Calculated properties

r2SCAN+U gives FeO14P4V (P1) a B/G of 1.59, a longitudinal elastic wave velocity (v_l) of 6.39 km s⁻¹, a shear wave velocity of 3.73 km s⁻¹, a Debye-averaged speed of sound of 4.14 km s⁻¹, a T_D of 527 K and a minimal lattice thermal conductivity (k_min) of 1.4 W/(m K).
GGA-PBEsol gives ScIrGa2 (Cmcm) (-3% uniaxial strain along [010]) a wavenumber of the lowest-lying optical phonon at the Brillouin zone centre (negative if imaginary) of 74.16 cm⁻¹.